Simulation summary

Compound, Space group, Method, Result
monoclinic Mn3PbO7, #11, PBE+U, unit cell volume 258.7 Å³; number of atoms in the cell 22; volume per atom 11.76 Å³
tetragonal FeMnTe2, #115, LDA, unit cell volume 81.36 Å³; number of atoms in the cell 4
wolframite-type WZnO4, -, revPBE, unit cell volume 140.7 Å³; number of atoms in the cell 12
hexagonal InNb4B2P, #187, PBEsol, unit cell volume 120.3 Å³; number of atoms in the cell 8; volume per atom 15.04 Å³
TiSnS4, P-3m1, r2SCAN+rVV10, unit cell volume 127.7 Å³; number of formula units Z 1; volume per atom 21.28 Å³
SrLa23V7BO48, Pm, HSE06, unit cell volume 1263 Å³; number of atoms in the cell 80
Mg2Zn3S5, Imm2, MACE-MPA-0 (machine-learned potential), unit cell volume 427.4 Å³; number of atoms in the cell 20
orthorhombic Ga4Sb3Bi, #25, LDA, unit cell volume (Z = 1) 227.7 Å³